At the r2SCAN+rVV10 level, LaY2Te3 (space group Immm) shows a ħω_p (intraband, unscreened) of 4.63 eV, a lowest bare plasma energy over all polarisations of 3.82 eV, an energy of the lowest-lying plasmon of 15.31 eV, a −ε_1/ε_2 at 633 nm of 0.42, a solar absorptivity of the opaque material of 47 % and a visible transmittance T_vis at a film thickness of 10 nm of 73 %. According to r2SCAN+rVV10, Pt2Bi2Te (space group P2_1/m) has a ħω_p (intraband, unscreened) of 3.54 eV, a lowest bare plasma energy over all polarisations of 2.62 eV, an energy of the lowest-lying plasmon of 16.50 eV, a −ε_1/ε_2 at 633 nm of 0.08, a solar absorptivity of the opaque material of 38 % and a visible transmittance T_vis at a film thickness of 10 nm of 21 %. According to r2SCAN, Pd8In2P (space group Immm) has a ħω_p (intraband, unscreened) of 4.44 eV, a lowest bare plasma energy over all polarisations of 3.98 eV, a −ε_1/ε_2 at 633 nm of 0.46, a solar absorptivity of the opaque material of 37 %, a visible transmittance T_vis at a film thickness of 10 nm of 29 % and a spectral width of the hyperbolic regime of 0.00 eV. At the r2SCAN level, CaRh6Ge4 (space group P-6m2) shows a ħω_p (intraband, unscreened) of 3.20 eV, a lowest bare plasma energy over all polarisations of 3.05 eV, an energy of the lowest-lying plasmon of 18.45 eV, a solar absorptivity of the opaque material of 44 %, a visible transmittance T_vis at a film thickness of 10 nm of 25 % and a spectral width of the hyperbolic regime of 0.00 eV. At the r2SCAN+rVV10 level, SrLa4Te5 (space group I4/mmm) shows a ħω_p (intraband, unscreened) of 4.13 eV, a lowest bare plasma energy over all polarisations of 3.25 eV, an energy of the lowest-lying plasmon of 10.29 eV, a solar absorptivity of the opaque material of 58 %, a visible transmittance T_vis at a film thickness of 10 nm of 77 % and a spectral width of the hyperbolic regime of 0.00 eV. At the r2SCAN level, YRh3B2 (space group P6/mmm) shows a ħω_p (intraband, unscreened) of 4.89 eV, a lowest bare plasma energy over all polarisations of 2.93 eV, an energy of the lowest-lying plasmon of 12.69 eV, a −ε_1/ε_2 at 633 nm of 0.14, a solar absorptivity of the opaque material of 40 % and a visible transmittance T_vis at a film thickness of 10 nm of 30 %. According to r2SCAN+U, Sr2MgFeO6 (space group Fm-3m) has a ħω_p (intraband, unscreened) of 2.10 eV, an energy of the lowest-lying plasmon of 1.06 eV, an above-plasmon transparency window width of 0.00 eV, a solar absorptivity of the opaque material of 72 %, a visible transmittance T_vis at a film thickness of 10 nm of 54 % and an interband ε_2 averaged over 800–2500 nm of 2.0. At the r2SCAN level, WAlGe (space group Fdd2) shows a ħω_p (intraband, unscreened) of 3.55 eV, a lowest bare plasma energy over all polarisations of 3.39 eV, an energy of the lowest-lying plasmon of 20.61 eV, a solar absorptivity of the opaque material of 55 %, a visible transmittance T_vis at a film thickness of 10 nm of 23 % and a spectral width of the hyperbolic regime of 0.00 eV. At the r2SCAN level, ErNiSi2 (space group Cmcm) shows a ħω_p (intraband, unscreened) of 4.88 eV, a lowest bare plasma energy over all polarisations of 3.96 eV, an energy of the lowest-lying plasmon of 17.42 eV, a solar absorptivity of the opaque material of 46 %, a visible transmittance T_vis at a film thickness of 10 nm of 26 % and a spectral width of the hyperbolic regime of 0.00 eV. According to r2SCAN, La5NiSn2 (space group Pbam) has a ħω_p (intraband, unscreened) of 1.73 eV, a lowest bare plasma energy over all polarisations of 1.11 eV, an energy of the lowest-lying plasmon of 12.01 eV, a solar absorptivity of the opaque material of 47 %, a visible transmittance T_vis at a film thickness of 10 nm of 28 % and a spectral width of the hyperbolic regime of 0.00 eV. According to r2SCAN, Sc5Sn3Se (space group P6_3/mcm) has a ħω_p (intraband, unscreened) of 1.69 eV, an energy of the lowest-lying plasmon of 15.14 eV, a solar absorptivity of the opaque material of 51 %, a visible transmittance T_vis at a film thickness of 10 nm of 26 %, a spectral width of the hyperbolic regime of 0.00 eV and an interband ε_2 averaged over 800–2500 nm of 26. At the r2SCAN level, Sr2LaPt9 (space group R-3m) shows a ħω_p (intraband, unscreened) of 3.36 eV, a lowest bare plasma energy over all polarisations of 2.67 eV, an energy of the lowest-lying plasmon of 21.51 eV, a −ε_1/ε_2 at 633 nm of 0.34, a solar absorptivity of the opaque material of 38 % and a visible transmittance T_vis at a film thickness of 10 nm of 22 %.